{"compound": "Sn8In32PbS31", "space_group": "P1, triclinic", "method": "HSEsol", "conventional cell volume (Z = 1) [Å³]": 1898}